ruarsite (RuAsS) (P2₁/c, no. 14) was studied in r2SCAN, where its E_hull equals 0.0 meV per atom, its cohesive energy equals 4.64 eV per atom and its crystallographic density D_x equals 7.09 g/cm^3. Experimentally, it has a density of 7.08 g/cm³ (arsenopyrite type, 298 K, X-ray density). tetragonal SrCuGe (I4₁md, no. 109) was studied in PET-MAD-S 1.6 (machine-learned potential), where its lowest q = 0 optical phonon frequency ν_opt (minus sign if imaginary) equals 88.05 cm^-1.